At the HSE06+SOC level, free carriers (electrons) in CaGeO3 (space group #15) shows an absolute Seebeck coefficient S(T = 300 K) at doping level N = 1e+18 cm⁻³ of -387 uV/K, an absolute Seebeck coefficient S(T = 300 K) at doping level N = 1e+19 cm⁻³ of -198 uV/K and an absolute Seebeck coefficient S(T = 300 K) at doping level N = 1e+20 cm⁻³ of -61 uV/K.
According to HSE06+SOC, p-type conduction in sulvanite Cu3NbTe4 (space group #215) has an absolute Seebeck coefficient S(T = 300 K) at doping level N = 1e+18 cm⁻³ of 444 uV/K, an absolute Seebeck coefficient S(T = 300 K) at doping level N = 1e+19 cm⁻³ of 251 uV/K, an absolute Seebeck coefficient S(T = 300 K) at doping level N = 1e+20 cm⁻³ of 96 uV/K and an absolute Seebeck coefficient S(T = 300 K) at doping level N = 1e+21 cm⁻³ of 36 uV/K.
According to r2SCAN+SOC, free carriers (electrons) in ordered Cd0.2Zn0.8S (space group #156) has an absolute Seebeck coefficient S(T = 300 K) at doping level N = 1e+18 cm⁻³ of -310 uV/K, an absolute Seebeck coefficient S(T = 300 K) at doping level N = 1e+19 cm⁻³ of -131 uV/K and an absolute Seebeck coefficient S(T = 300 K) at doping level N = 1e+20 cm⁻³ of -21 uV/K.
At the r2SCAN+SOC level, electrons in NaIn (space group Fd-3m) (remark: The undoped crystal's own electrons and holes change the coefficient by 10 μV/K or more up to 10²¹ per cm³ at 300 K, up to 10²¹ at 600 K and up to 10²¹ at 900 K, and the second set's often at heavier doping and lower temperature too. Those values hang on the overlap, and on giving electrons and holes the same relaxation time. r2SCAN can close a real gap. HSE06 gives these bands no gap) shows an absolute Seebeck coefficient S(T = 300 K) at doping level N = 1e+18 cm⁻³ of -13 uV/K, an absolute Seebeck coefficient S(T = 300 K) at doping level N = 1e+19 cm⁻³ of -14 uV/K, an absolute Seebeck coefficient S(T = 300 K) at doping level N = 1e+20 cm⁻³ of -15 uV/K and an absolute Seebeck coefficient S(T = 300 K) at doping level N = 1e+21 cm⁻³ of -20 uV/K.